Simulation summary

At the PET-OMat-S (machine-learned potential) level, RuFeAl2 in Fm-3m shows a minimum optical phonon frequency ω_min at the Γ point (imaginary modes negative) of 195.9 1/cm.